First-principles data

Compound, Symmetry, Method, Result
Ni4Nb2O9, C2/c, r2SCAN+U, unit cell volume 638.4 Å³; number of formula units Z 4
MgAuIn, F-43m, HSE06 hybrid DFT, volume of the conventional unit cell 271.2 Å³; number of atoms in the cell 12; volume per atom 22.60 Å³
WVSi4, P4/nmm, PET-OMat-S (machine-learned potential), unit cell volume 159.5 Å³; number of atoms in the cell 12
ordered InSb0.5As0.5, P-4m2, PET-OMAD-S (machine-learned potential), volume of the unit cell 125.4 Å³; number of atoms in the cell 4